{"compound": "CrTaN2", "space_group": "P4/mmm", "method": "GGA-PBE", "unit cell volume (4 atoms) [Å³]": 40.27, "volume per atom [Å³]": 10.07}
{"compound": "LiZnN", "space_group": "P42/mmc", "method": "PET-OMat-S (machine-learned potential)", "volume of the conventional unit cell [Å³]": 60.85, "number of formula units Z": 2}
{"compound": "Pb2O3", "space_group": "P21/c", "method": "r²SCAN+rVV10", "unit-cell volume [Å³]": 306.8, "number of formula units Z": 4, "volume per atom [Å³]": 15.34}
{"compound": "C4H5N3Se5", "space_group": "P-1", "method": "r²SCAN+D3(BJ)", "unit cell volume (34 atoms) [Å³]": 541.7, "volume per atom [Å³]": 15.93}
{"compound": "NaIrSe2", "space_group": "R-3m", "method": "r²SCAN", "unit cell volume (hexagonal axes, Z = 3) [Å³]": 245.8}
{"compound": "GaAl2Sb2As", "space_group": "Imm2", "method": "GGA-PBE", "volume of the conventional unit cell [Å³]": 335.1, "number of atoms in the cell": 12}
{"compound": "Mo2IrNi", "space_group": "Pmmm", "method": "vdW-DF", "conventional cell volume (4 atoms) [Å³]": 58.50, "volume per atom [Å³]": 14.62}
{"compound": "NaOH", "space_group": "Pbcm", "method": "SevenNet-l3i5+D3(BJ) (machine-learned potential)", "unit cell volume [Å³]": 115.1, "number of atoms in the cell": 12, "volume per atom [Å³]": 9.592}
{"compound": "TaNb2CO2", "space_group": "Cm", "method": "GGA-PBE", "volume of the conventional unit cell (12 atoms) [Å³]": 136.7, "volume per atom [Å³]": 11.39}
{"compound": "CaCuRuSi2", "space_group": "I-4m2", "method": "r²SCAN", "unit cell volume (10 atoms) [Å³]": 163.2}
{"compound": "rock-salt YN", "space_group": "Fm-3m", "method": "PET-OMat (a learned potential that was trained on PBE), at its own relaxed structure and not DFT's", "unit cell volume [Å³]": 117.9, "number of formula units Z": 4}
{"compound": "Sc6Ta3C6S2Br", "space_group": "P63/mmc", "method": "r²SCAN", "unit-cell volume [Å³]": 496.4, "number of atoms in the cell": 36}
{"compound": "Cs3Cd2VS6", "space_group": "C2/c", "method": "r²SCAN+rVV10", "volume of the unit cell (Z = 4) [Å³]": 1526, "volume per atom [Å³]": 31.79}
{"compound": "LiAg2NbSe3S", "space_group": "Cm", "method": "HSE", "cell volume V (16 atoms) [Å³]": 479.7}
{"compound": "NbNi", "space_group": "P4/mmm", "method": "MS2", "unit-cell volume [Å³]": 27.64, "number of formula units Z": 1}
{"compound": "VPtGe", "space_group": "P21/m", "method": "PET-OMat-S (machine-learned potential)", "unit cell volume [Å³]": 88.99, "number of atoms in the cell": 6, "volume per atom [Å³]": 14.83}